At the vdW-DF2 level, trigonal Au2SrBaP2 (P-3m1) shows a volume of the conventional unit cell (6 atoms) of 162.6 Å³.

According to r²SCAN, orthorhombic Os2NaKO6 (Imma) has a volume of the conventional unit cell of 540.4 Å³ and a number of formula units Z of 4.